We ran r²SCAN on Nb1 O7 Sc2 Si1 [Cm, No. 8] and found that its frequency of the lowest Γ-point optical mode (negative values denote imaginary frequencies) is 117.4 1/cm. When a W_Nb center (12-fold site) in Nb5 Se4 [I4/m, No. 87] (1 out of 15) is calculated with optB88-vdW (remark: doubtful: it includes the strain energy of another functional's geometry), the substitution energy E_sub is 1.14 eV. When ordered Cs0.5Li0.5NH2 [P6222, No. 180] is calculated with r²SCAN, the pressure dependence ∂ν_i/∂P of the highest-frequency vibration is 12.2 cm-1/GPa, the Gruneisen parameter of the highest phonon mode is 0.07, the lowest Grüneisen parameter among modes from 50 cm-1 upward is -1.9 and the bulk modulus of elasticity is 20 GPa. We ran r²SCAN on RaY2F8 [C2/m] and found that its EFG V_zz (Ra) is 5.93 ×10²¹ V/m², its electric field gradient asymmetry η at the radium nucleus is 0.43, its EFG V_zz (Y) is 3.49 ×10²¹ V/m² and its electric field gradient asymmetry η at the yttrium nucleus is 0.08.